BaYAuSe2S (space group Cmcm) by r2SCAN+rVV10 → DOS-weighted average of E − E_VBM over occupied Se 4p states -2.48 eV, occupation n_3p per S atom 4.9, DOS-weighted average of E − E_VBM over occupied S 3p states -3.29 eV
C8H12Br2Se (space group C2/c, #15) by r2SCAN+rVV10 → DOS-weighted average of E − E_VBM over occupied Br 4p states -2.53 eV
Rb3Sr2PaTe6 (rubidium strontium protactinium telluride) (space group C2/m, #12) by r2SCAN+rVV10 → DOS-weighted average of E − E_VBM over occupied Te 5s states -9.38 eV, occupation n_5p per Te atom 4.9, DOS-weighted average of E − E_VBM over occupied Te 5p states -0.98 eV
CuHg2AlSe4 (space group I-4) by r2SCAN+rVV10 → DOS-weighted average of E − E_VBM over occupied Se 4p states -3.28 eV
Ba2GdInSe5 (space group Cmc21) by r2SCAN+rVV10 → DOS-weighted average of E − E_VBM over occupied In 5s states -5.87 eV, occupation n_5p per In atom 1.6, occupation n_4p per Se atom 4.9, DOS-weighted average of E − E_VBM over occupied Se 4p states -1.55 eV
Mg2Si2As3P (space group C2, #5) by DFT (r2SCAN) → DOS-weighted average of E − E_VBM over occupied P 3p states -2.61 eV
Rb2InI3 (rubidium indium iodide) (space group C2/m, #12) by r2SCAN+rVV10 → DOS-weighted average of E − E_VBM over occupied I 5p states -1.54 eV
C10H13Cl3S2Se (space group P-1) by r2SCAN+rVV10 → DOS-weighted average of E − E_VBM over occupied Cl 3p states -2.68 eV